Simulation summary

Ti$_{5}$GaSb$_{2}$ in I4/mcm, tetragonal by DFT (r2SCAN) -> mean on-site force constant Φ$_{ii}$ of Ti 137 N/m, mean on-site force constant Φ$_{ii}$ of Ga 155 N/m, mean on-site force constant Φ$_{ii}$ of Sb 180 N/m
Sr$_{2}$Bi$_{2}$O$_{2}$Te$_{3}$ in C2/m, monoclinic by r2SCAN+rVV10 -> mean on-site force constant Φ$_{ii}$ of Sr 85 N/m, mean on-site force constant Φ$_{ii}$ of Bi 133 N/m, mean on-site force constant Φ$_{ii}$ of O 131 N/m, mean on-site force constant Φ$_{ii}$ of Te 62 N/m